[DFT-r2SCAN] HfIn2Pd4Zr [P-6m2]: cell volume V (8 atoms) = 147.6 Å³, volume per atom = 18.45 Å³
[DFT-PBE] cubic zirconium carbide: cell volume V = 104.4 Å³, number of formula units Z = 4
[DFT-PBEsol] Sc3GaN4 [C2/m]: cell volume V = 172.2 Å³, number of formula units Z = 2, volume per atom = 10.76 Å³
[DFT-r2SCAN] MgZrRh [P4/nmm]: cell volume V = 109.2 Å³, number of atoms in the cell = 6, volume per atom = 18.19 Å³